Computed values

* Au3VTe4 (space group P-43m): DFT-r2SCAN (remark: doubtful: two programs disagree under PBEsol) mean linear thermal expansivity at 300 K 9.700 10⁻⁶/K